DFT results

| Compound | Space group | Theory | Depth of a free layer's highest filled level below the vacuum's [eV] | Net moment of a free layer [μB per nm²] | Theoretical excess of a free layer's band gap over the crystal's [eV] | Step in the vacuum level across a free layer [eV] |
|---|---|---|---|---|---|---|
| Bi2In2Te5 | P-3m1 | rev-vdW-DF2 | 5.073 | 0 | 0.00 | 0.00 |